Calculated properties

rhombohedral Cu$_2$SnCl$_6$ (No. 148) by r²SCAN+rVV10 => electron mass (in the ab plane) 0.41 m_e, electron mass (along c) 0.97 m_e
orthorhombic Sm(HSeO$_3$)(SeO$_3$)·2H$_2$O (No. 19) by r²SCAN+rVV10 => electron mass (along a) 2.2 m_e, electron mass (along b) 2.8 m_e
orthorhombic Ni$_3$OF$_5$ (No. 31) by r²SCAN+U => electron mass (along c) 24 m_e
monoclinic BaV$_2$F$_8$ (No. 12) by r²SCAN+U => electron mass (along b) 28 m_e, electron mass (at 19° from a) 29 m_e
monoclinic C$_{14}$H$_{14}$N$_2$Na$_2$O$_5$ (No. 7) by r²SCAN+rVV10 => electron mass (along c) 4.8 m_e, electron mass (along b) 5.0 m_e, electron mass (normal to the bc plane) 35 m_e
monoclinic NaBa$_3$Pu$_2$O$_9$ (No. 8) by r2SCAN => electron mass (along b) 16 m_e
tetragonal CuCdCr$_4$O$_8$ (No. 119) by r²SCAN+U => electron mass (in the ab plane) 23 m_e, electron mass (along c) 21 m_e
tetragonal K$_2$OsCl$_4$F$_2$ (No. 139) by r²SCAN+rVV10 => electron mass (in the ab plane) 30 m_e, electron mass (along c) 34 m_e
monoclinic Ce$_5$Ta$_2$O$_{12}$ (No. 12) by r²SCAN+U => electron mass (along c) 2.0 m_e, electron mass (along b) 2.7 m_e
orthorhombic CdAsP (No. 24) by r2SCAN => electron mass (along a) 0.12 m_e, electron mass (along c) 0.48 m_e, electron mass (along b) 0.96 m_e
trigonal Ca$_3$Ga$_3$SbSi$_2$O$_{14}$ (No. 150) by r2SCAN => electron mass (in the ab plane) 0.48 m_e, electron mass (along c) 0.47 m_e
orthorhombic Sr$_2$BeZrS$_5$ (No. 36) by r2SCAN => electron mass (along a) 0.26 m_e, electron mass (along c) 1.1 m_e, electron mass (along b) 4.3 m_e
trigonal RaRe$_2$O$_8$ (No. 164) by r²SCAN+rVV10 => electron mass (in the ab plane) 1.6 m_e, electron mass (along c) 2.2 m_e
monoclinic Li$_4$BiMnO$_6$ (No. 5) by r²SCAN+U => electron mass (at 14° from the normal to the bc plane) 0.72 m_e, electron mass (along b) 0.78 m_e, electron mass (at 14° from c) 1.3 m_e
SrPtP2O7 (Imma) by r2SCAN => electron mass (along a) 2.9 m_e, electron mass (along c) 3.5 m_e
monoclinic PbAcCuS$_3$ (No. 11) by r²SCAN+rVV10 => electron mass (along b) 0.56 m_e, electron mass (at 3° from the normal to the ab plane) 0.97 m_e, electron mass (at 3° from a) 3.1 m_e
monoclinic FePtCl$_6$ (No. 15) by r²SCAN+U+rVV10 => electron mass (at 8° from [10−1]) 3.5 m_e, electron mass (along b) 6.1 m_e, electron mass (at 21° from the normal to the bc plane) 9.9 m_e
tetragonal Cs$_2$YbBr$_4$ (No. 139) by r²SCAN+rVV10 => electron mass (in the ab plane) 0.36 m_e, electron mass (along c) 0.39 m_e
monoclinic NdDy$_3$S$_6$ (No. 11) by r2SCAN => electron mass (along b) 0.42 m_e, electron mass (at 7° from the normal to the ab plane) 0.92 m_e, electron mass (at 7° from a) 1.6 m_e
Rb5AuSb2 (R-3m) by r²SCAN+rVV10 => electron mass (in the ab plane) 0.24 m_e, electron mass (along c) 0.21 m_e
monoclinic TlNpBr$_4$ (No. 15) by r²SCAN+rVV10 => electron mass (along b) 11 m_e
triclinic C$_{14}$H$_{26}$Cu$_2$N$_4$O$_{10}$ (No. 2) by r²SCAN+rVV10 => electron mass (at 17° from c) 5.0 m_e, electron mass (at 14° from a) 11 m_e
monoclinic C$_{10}$H$_{10}$CoN$_4$O$_4$ (No. 14) by r²SCAN+rVV10 => electron mass (along b) 3.8 m_e
monoclinic MoP$_2$O$_7$ (No. 14) by r²SCAN+U => electron mass (at 10° from [101]) 4.7 m_e, electron mass (along b) 23 m_e